First-principles data

K5BP2Cl2 (Cmmm)
functional: r2SCAN+rVV10
M_tot per f.u.: 0.00 μB

BaFeF4 (Cmc21)
functional: r2SCAN
remark: in its own antiferromagnetic order
net moment: 0.00 μB/formula unit

Be2MnO3 (Cc)
functional: r2SCAN+U
total magnetic moment: 0.00 μB/formula unit

Cu2MgGeTe4 (I-42m)
functional: HSE06
total magnetic moment: 0.00 μB per formula unit

NaLiCr2F6 (Pc)
functional: r2SCAN
magnetic moment: 0.00 μB per formula unit

KCoO2 (P4/nmm)
functional: r2SCAN+U
remark: the magnetic order is undecided
magnetic moment per formula unit: 0.00 μB

Zr6CoGa2 (P-62m)
functional: r2SCAN
magnetic moment: 1.27 μB per formula unit

CsIn2F7 (Cmmm)
functional: r2SCAN
total spin moment: 0.00 μB/formula unit

BaZnSnSe4 (Fdd2)
functional: r2SCAN
total magnetic moment: 0.00 μB per formula unit

Cu2CdVS2Se2 (Fmm2)
functional: PBEsol
remark: another spin order may be lower
total magnetic moment: 1.00 μB per formula unit

Bi3Os3O11 (Pn-3)
functional: r2SCAN
remark: the magnetic order is undecided
total magnetic moment per formula unit: 0.66 μB

VCu2Au8 (C2/m)
functional: r2SCAN
total magnetic moment per formula unit: 0.00 μB